DFT results

r2SCAN meta-GGA predicts that HfSnV [I4/mmm, tetragonal] has a unit cell volume (12 atoms) of 229.8 Å³. r2SCAN+rVV10 predicts that BrClIOTa [C2/m, monoclinic] has a unit-cell volume of 531.0 Å³ and a number of formula units Z of 4. r2SCAN+rVV10 gives ordered Ir2Ge0.5Si0.5 [P4/mmm, tetragonal] a volume of the conventional unit cell (6 atoms) of 90.68 Å³. DFT (PBEsol) gives Cd2Hg2Mg5ZnSe10 [Pm] a unit-cell volume of 535.0 Å³ and a number of atoms in the cell of 20. PBEsol+D3 predicts that CsCl-type CsI has a volume of the conventional unit cell (2 atoms) of 90.67 Å³. MACE-MPA-0 (machine-learned potential) predicts that IrNi5 [P-62m, hexagonal] has a volume of the unit cell (6 atoms) of 69.68 Å³. HSE06 hybrid DFT gives MoNb2Ru [Fm-3m, cubic] a unit-cell volume of 255.5 Å³, a number of formula units Z of 4 and a volume per atom of 15.97 Å³. HSE06 hybrid DFT gives Ba2NRuZn [P4/mmm, tetragonal] a cell volume of 125.7 Å³ and a number of formula units Z of 1. DFT (PBEsol) gives MnRu4CuGa2 [P4/mmm] a cell volume V (8 atoms) of 103.5 Å³ and a volume per atom of 12.94 Å³. DFT (PBEsol) predicts that Al2C5SiTa3 [P1, triclinic] has a cell volume of 120.6 Å³ and a number of atoms in the cell of 11. HSE06 hybrid DFT gives BaTl2Te4 [Cccm] a volume of the conventional unit cell of 1105 Å³ and a number of formula units Z of 4. MS-PBEl gives BaSr [Pm-3m, cubic] a unit cell volume of 126.6 Å³ and a number of formula units Z of 1. PET-MAD-S 1.6 (machine-learned potential) gives InLaSbSe4Tl [P2/m, monoclinic] a unit cell volume of 243.1 Å³ and a number of atoms in the cell of 8. vdW-DF2 predicts that Ag5Se [P-62m, hexagonal] has a cell volume V (Z = 1) of 126.0 Å³. HSE06 hybrid DFT gives O18Se5Sr2V3 [Pnma, orthorhombic] a unit cell volume (112 atoms) of 1661 Å³. r2SCAN+U predicts that BaF7MgW [P2_1/c, monoclinic] has a unit-cell volume of 553.6 Å³ and a number of atoms in the cell of 40. vdW-DF-cx predicts that GaMgRu [Amm2, orthorhombic] has a unit cell volume (Z = 4) of 176.7 Å³. r2SCAN meta-GGA gives Tl2Sr2O3 [R-3m] a volume of the unit cell (hexagonal axes) of 423.4 Å³ and a number of atoms in the cell of 21. r2SCAN meta-GGA predicts that Cs4GeO4 [P-1] has a unit cell volume of 439.0 Å³, a number of formula units Z of 2 and a volume per atom of 24.39 Å³. r2SCAN+rVV10 gives Be7Cd2Te10Zn [P-4m2, tetragonal] a volume of the unit cell (20 atoms) of 505.2 Å³. r2SCAN meta-GGA gives HfZr12Bi3 [Pmmm] a volume of the unit cell of 369.3 Å³ and a number of atoms in the cell of 16. r2SCAN meta-GGA gives Mo2Rh [I4/mmm] a conventional cell volume (6 atoms) of 89.77 Å³ and a volume per atom of 14.96 Å³. SevenNet-l3i5 (machine-learned potential) gives Zr5TaIr2 [P-4m2] a conventional cell volume (Z = 1) of 156.7 Å³. DFT (PBE) predicts that CaCdO4Sn2 [Pm, monoclinic] has a unit cell volume (8 atoms) of 157.4 Å³.